Simulation summary

| formula | space group | system | functional | median free path (heat carriers) [nm] | median speed (heat carriers) [km/s] | median lifetime (heat carriers) [ps] |
|---|---|---|---|---|---|---|
| YAsTe | Pnma, #62 | 600 K | r²SCAN+rVV10 | 14 | 2.3 | 5.5 |